r2SCAN+rVV10 run on BaPb2Cl6 (P-3m1, no. 164) finished: volume of the conventional unit cell = 265.0 Å³, number of atoms in the cell = 9
r²SCAN run on Ba3Rh2Ga9 (Immm, no. 71) finished: volume of the conventional unit cell (28 atoms) = 632.0 Å³
HSE06 run on Ti6LiZn2Sn3 (C2/m) finished: volume of the conventional unit cell (Z = 2) = 412.0 Å³
r²SCAN run on SrGa2Al3 (C2/m) finished: volume of the conventional unit cell (Z = 4) = 497.8 Å³
PBEsol run on PrRu3B2 (P6/mmm, no. 191) finished: volume of the conventional unit cell (Z = 1) = 76.70 Å³, volume per atom = 12.78 Å³
r²SCAN run on K2Sc2NpO6 (C2/m, no. 12) finished: volume of the conventional unit cell = 353.5 Å³, number of formula units Z = 2, volume per atom = 16.07 Å³
MACE-MPA-0 (machine-learned potential) run on PdNi3Ge4 (P2_1/m, no. 11) finished: volume of the conventional unit cell (Z = 2) = 230.8 Å³
r2SCAN+U run on iron dioxide (Pa-3, no. 205) finished: volume of the conventional unit cell (12 atoms) = 116.0 Å³
PBE+D3(BJ) run on MoTaS2Se2 (P-6m2) finished: volume of the conventional unit cell = 115.3 Å³, number of atoms in the cell = 6
PBEsol run on ZrTaCN (P4/mmm, no. 123) finished: volume of the conventional unit cell (Z = 1) = 45.79 Å³
r²SCAN run on MgScCu2 (P4/mmm) finished: volume of the conventional unit cell (Z = 1) = 64.95 Å³
PBEsol run on CuHg2GaTe4 (I-42m, no. 121) finished: volume of the conventional unit cell (16 atoms) = 487.9 Å³